Simulation summary

rock-salt GaN (Fm-3m), -1.5% biaxial strain in the (110) plane; PET-OMat-S (machine-learned potential); strain energy E<sub>s</sub>: 6.798 meV per atom; average in-plane stress (tensile positive): -7.543 GPa
MgHfRhPt (F-43m, no. 216); r2SCAN meta-GGA; DOS at E<sub>F</sub> with SOC: 0.58 per eV per atom; cohesive energy per atom with spin-orbit coupling (SOC): 5.49 eV atom⁻¹
Ca<sub>2</sub>P<sub>2</sub>S<sub>6</sub> (P2<sub>1</sub>/c, no. 14), selenium on the sulfur site, 4e site (0.27, 0.69, 0.95); r²SCAN with HSE06 band edges (remark: further charges may be stable); charge-state transition level (+1/0) referenced to the VBM: 0.40 eV; charge-state transition level (+1/0) under the CBM: 3.82 eV
Pd<sub>3</sub>Au<sub>2</sub>Ga (Cmmm, no. 65); r2SCAN meta-GGA; number of 4d electrons per palladium atom in filled states: 9.4; palladium 4d band centre (filled states only, Fermi level at zero): -2.82 eV; number of 5d electrons per gold atom in filled states: 9.7; gold 5d band centre (filled states only, Fermi level at zero): -4.14 eV; number of 4s electrons per gallium atom in filled states: 1.2; gallium 4s band centre (filled states only, Fermi level at zero): -7.21 eV